Crystal & Space group & Method & Result & observed \\
\hline
monoclinic Br$_2$F$_4$IrTl$_2$ & C2/m & r²SCAN+rVV10 & average iridium spin moment with its induced spin polarisation included 1 μB & - \\
monoclinic silicon disulfide & P2$_1$/c & vdW-DF-cx & ΔE$_f$ -0.67 eV/atom & SiS2 (Ibam): formation enthalpy -250.6 kJ/mol (298 K) \\